Computed values

[r2SCAN+rVV10] NaLi2Co4Ga5 [P4/nmm]: volume of the conventional unit cell = 369.1 Å³, number of formula units Z = 2, volume per atom = 15.38 Å³
[DFT-r2SCAN] triclinic RhCa16Si7O32 [P1]: volume of the conventional unit cell (56 atoms) = 776.2 Å³
[SevenNet-0 (machine-learned potential)] tetragonal PbPdLi2O4 [I-4m2]: volume of the conventional unit cell = 183.1 Å³, number of atoms in the cell = 16
[DFT-PBEsol] trigonal PbSi3 [P3m1]: volume of the conventional unit cell (Z = 3) = 290.1 Å³
[MACE-MPA-0 (machine-learned potential)] cubic Hf2LaKO6 [Fm-3m]: volume of the conventional unit cell (40 atoms) = 560.7 Å³, volume per atom = 14.02 Å³
[DFT-PBEsol] tetragonal AuLiSb [P4/nmm]: volume of the conventional unit cell = 131.1 Å³, number of formula units Z = 2
[r2SCAN+U] orthorhombic AlMnSiO5 [Pnma]: volume of the conventional unit cell = 366.1 Å³, number of atoms in the cell = 32
[DFT-r2SCAN] cubic TaSi [Fm-3m]: volume of the conventional unit cell (Z = 4) = 135.5 Å³
[DFT-PBE] orthorhombic BC2P [P2221]: volume of the conventional unit cell = 66.76 Å³, number of atoms in the cell = 8, volume per atom = 8.345 Å³
[DFT-r2SCAN] monoclinic GaCuAgF6 [C2/c]: volume of the conventional unit cell (Z = 4) = 489.2 Å³
[DFT-PBE] monoclinic GeSiN2O [P21]: volume of the conventional unit cell (10 atoms) = 132.0 Å³, volume per atom = 13.20 Å³
[DFT-r2SCAN] LaMnNi4 [Cmmm]: volume of the conventional unit cell (Z = 2) = 177.1 Å³
[DFT-r2SCAN] monoclinic HgLi2SiSSe3 [Cm]: volume of the conventional unit cell (Z = 2) = 369.5 Å³
[LAK] hexagonal PbRh [P6/mmm]: volume of the conventional unit cell (6 atoms) = 136.0 Å³, volume per atom = 22.67 Å³
[DFT-PBEsol] rhombohedral Zn3Mg2Se2Te3 [R3m]: volume of the conventional unit cell (hexagonal axes) = 820.2 Å³, number of formula units Z = 3
[MACE-MPA-0 (machine-learned potential)] trigonal AlGaAg2O4 [P-3m1]: volume of the conventional unit cell (8 atoms) = 96.13 Å³
[DFT-PBEsol] rock-salt PbTe: volume of the conventional unit cell (8 atoms) = 265.8 Å³
[DFT-r2SCAN] tetragonal PdSm2BaO5 [P4/mbm]: volume of the conventional unit cell (18 atoms) = 261.9 Å³, volume per atom = 14.55 Å³
[DFT-r2SCAN] orthorhombic FeCuSe2 [Fmm2]: volume of the conventional unit cell = 675.8 Å³, number of atoms in the cell = 32
[SCAN] tetragonal PdCs2Se8 [I41/acd]: volume of the conventional unit cell = 2996 Å³, number of atoms in the cell = 88
[r2SCAN+U] orthorhombic CuNdO3 [Pbcm]: volume of the conventional unit cell (Z = 4) = 266.0 Å³
[GFN1-xTB (tight binding)] Pt [Fm-3m]: volume of the conventional unit cell = 69.21 Å³, number of atoms in the cell = 4
[DFT-r2SCAN] hexagonal Sc2Te [P63/mmc]: volume of the conventional unit cell (6 atoms) = 158.3 Å³, volume per atom = 26.38 Å³
[DFT-HSE06] schafarzikite-type ZnSb2O4: volume of the conventional unit cell = 442.1 Å³, number of formula units Z = 4
[HISS] trigonal TiTaN2 [P31m]: volume of the conventional unit cell = 128.4 Å³, number of formula units Z = 3, volume per atom = 10.70 Å³
[DFT-r2SCAN] monoclinic AgYTe2 [C2/m]: volume of the conventional unit cell = 231.2 Å³, number of formula units Z = 2
[r2SCAN+rVV10] triclinic Cu4BiO3 [P-1]: volume of the conventional unit cell = 210.2 Å³, number of formula units Z = 2
[r2SCAN+rVV10] triclinic Ti4O7 [P-1]: volume of the conventional unit cell = 230.3 Å³, number of formula units Z = 2
[DFT (LDA)] Cu7Ag2 [I4/mmm]: volume of the conventional unit cell (Z = 2) = 217.3 Å³
[DFT-r2SCAN] AgZn2(PO4)2 [I4cm]: volume of the conventional unit cell = 757.1 Å³, number of atoms in the cell = 52
[DFT-HSE06] Pb2SiC [P3m1]: volume of the conventional unit cell (Z = 2) = 169.0 Å³
[DFT-PBE] LaAu2 [Imma]: volume of the conventional unit cell (12 atoms) = 293.8 Å³